{"compound": "TiNbAlN", "space_group": "P-6m2", "method": "PET-MAD-S 1.6 (machine-learned potential)", "lowest ω_opt(Γ) (< 0 if imaginary) [cm-1]": 90.82}
{"compound": "V2NiPd", "space_group": "P4/mmm", "method": "r2SCAN", "mean Bader atomic volume of vanadium [Å^3]": 10.5, "mean Bader atomic volume of nickel [Å^3]": 14.0, "mean Bader atomic volume of palladium [Å^3]": 16.9}
{"compound": "SnGeO3", "space_group": "C2/c", "method": "r2SCAN", "root-mean-square displacement of Sn along one axis at 298 K [Å]": 0.091, "root-mean-square displacement of Ge along one axis at 298 K [Å]": 0.073, "root-mean-square displacement of O along one axis at 298 K [Å]": 0.112}
{"compound": "AuLa4GeO", "space_group": "Cmcm", "method": "r2SCAN", "magnitude of CQ(O) [MHz]": 2.84, "highest zero-field quadrupole resonance frequency of the O nuclei [MHz]": 0.853}
{"compound": "ordered Cd0.5Hg0.5Te", "space_group": "P3m1", "system": "superlattice period 2 + 2", "method": "HSE06", "calculated E_gap [eV]": 0.57}
{"compound": "chalcopyrite ZnGeSb2", "method": "r²SCAN+rVV10", "root-mean-square displacement of Zn along one axis at 298 K [Å]": 0.120, "root-mean-square displacement of Ge along one axis at 298 K [Å]": 0.103, "root-mean-square displacement of Sb along one axis at 298 K [Å]": 0.103}
{"compound": "RbSn3As3", "space_group": "Pnma", "method": "r²SCAN+rVV10", "net magnetic moment μ [μ_B/atom]": 0.00}
{"compound": "CaCuSb", "space_group": "P63/mmc", "system": "V on Cu's site, in the growth that favours it most", "method": "r²SCAN with HSE06 band edges", "energy of formation for net charge +1 with the electron chemical potential at the VBM [eV]": 2.25, "energy of formation for net charge 0 with the electron chemical potential at the VBM [eV]": 1.61, "energy of formation for net charge -1 with the electron chemical potential at the VBM [eV]": 1.65}
{"compound": "MgHfPd2Sb2", "space_group": "I-42d", "method": "r2SCAN", "Sb 5p orbital occupancy per atom": 3.9, "occupied Sb 5p band center relative to the valence band maximum [eV]": -3.85}
{"compound": "NbVAs2", "space_group": "Pnma", "method": "r2SCAN", "ΔEf [eV atom⁻¹]": -0.64}
{"compound": "TlNiY", "space_group": "Pmma", "system": "(311) slab, NM calculation", "method": "r2SCAN", "surface energy per unit area [J m⁻²]": 1.07}
{"compound": "SrGeOSe2", "space_group": "P212121", "method": "r2SCAN", "vibrational Helmholtz free energy at 50 K [meV per atom]": 39, "vibrational Helmholtz free energy at 100 K [meV per atom]": 34, "vibrational Helmholtz free energy at 200 K [meV per atom]": 13, "vibrational Helmholtz free energy at 298 K [meV per atom]": -17, "vibrational Helmholtz free energy at 600 K [meV per atom]": -152, "vibrational Helmholtz free energy at 1000 K [meV per atom]": -388}
{"compound": "BaAgGa3", "space_group": "I4mm", "system": "(100) surface, 9.0 Å film", "method": "HSE06", "calculated E_gap [eV]": 0.00}
{"compound": "Fe(C3H6O)2(SCN)2", "space_group": "P-1", "method": "r²SCAN+rVV10", "remark": "without LO-TO splitting", "highest phonon wavenumber at q = 0 (without LO–TO splitting) [cm-1]": 3174}
{"compound": "magnesium monoxide", "space_group": "Fm-3m", "system": "Ga atom occupying a Mg lattice site paired with a Ti atom occupying a Mg lattice site (Ga_Mg–Ti_Mg)", "method": "HSE06", "metastable (+1/0) defect level above the top of the valence band [eV]": 5.58, "metastable donor ionization energy (+1/0) [eV]": 0.96, "metastable acceptor ionization energy (0/-1) [eV]": 5.55, "metastable (0/-1) defect level below the bottom of the conduction band [eV]": 0.99}
{"compound": "yttrium(III) selenite", "space_group": "P-1", "method": "r2SCAN", "low-frequency dielectric constant": 8.5}